DFT results

formula & space group & case & theory & remark & result \\
\hline
cubic Ba4As2Se & Fd-3m & 300 K & r2SCAN+rVV10 & - & frequency below which heat is carried in 100 nm grains (50%) 42 cm-1; frequency below which heat is carried in 100 nm grains (90%) 90 cm-1 \\
orthorhombic C11H10Cl2N4OZn & Fdd2 & - & r2SCAN+rVV10 & - & quadrupole coupling size (O) 8.20 MHz; highest NQR line (O) 2.35 MHz; field gradient Vzz (Cl) 9.99 ×10²¹ V/m²; field gradient's asymmetry (Cl) 0.24; quadrupole coupling size (Cl) 19.7 MHz; highest NQR line (Cl) 9.96 MHz \\
cubic Zn4P6N12S & I-43m & sulfur vacancy defect, chemical potential limit: equilibrium with host decomposition phases & r2SCAN with HSE06 band edges & further charges may be stable & formation energy with Fermi level in mid gap 3.21 eV \\
monoclinic Cs2SrZn2Se4 & C2/m & - & r2SCAN+SOC & - & valence spin splitting 0.00 meV; valence spin splitting coefficient α 0.00 eV Å; conduction spin splitting 0.00 meV; conduction spin splitting coefficient α 0.00 eV Å \\
orthorhombic HfTa2Rh5 & Pbam & - & r2SCAN & - & mean Bader charge (Hf) 1.69 e; mean Bader charge (Ta) 1.43 e; mean Bader charge (Rh) -0.91 e \\
orthorhombic HgPbS & Pmn2_1 & - & r2SCAN & - & hole mass (harmonic mean over directions) 0.317 m_e \\
RbBa2ReN4 & P21 & - & r2SCAN & - & bulk over shear modulus 2.77; longitudinal sound speed 3.55 km/s; transverse sound speed 1.75 km/s; mean sound speed 1.97 km/s; Debye temperature 213 K; minimum lattice thermal conductivity 0.52 W/(m K) \\
rhombohedral Ti2Co3Ge2 & R3m & - & r2SCAN+SOC & - & spin magnetisation 0.13 T \\
tetragonal La2Ag4InGa3 & P-4m2 & - & r2SCAN & - & nearest neighbours (Ag–Ga) 2.54 Å; nearest neighbours (Ag–In) 2.73 Å; nearest neighbours (La–Ga) 3.38 Å \\
cubic TaCu2In & Fm-3m & biaxial ε_∥ = +1%, (110) plane & HSE06 & - & computed band gap 0.00 eV \\
cubic SrCa3Rh & Pm-3m & - & r2SCAN & - & formation energy -0.21 eV per atom \\
monoclinic PbSi2Ge & Cm & - & PET-OMAD-S (machine-learned potential) & - & volume 25.0 Å³ per atom \\
tetragonal ordered In0.5Al0.5Sb & I-42d & aluminum self-interstitial & HSE06 & further charges may be stable & transition level above valence band (+1/0) 1.33 eV; transition level below conduction band (+1/0) 0.00 eV \\
Sr6YAl(BO3)6 & R-3 & Si on B's site & r2SCAN with HSE06 band edges & - & emission width at 300 K (hole capture at charge -1) 0.88 eV \\
hexagonal Zr9Mo4P & P6_3/mmc & - & r2SCAN & - & mean interband ε2 from 800 to 2500 nm 51 \\
orthorhombic WB(102) surface & Pnma & - & r2SCAN & - & surface energy 2.69 J/m² \\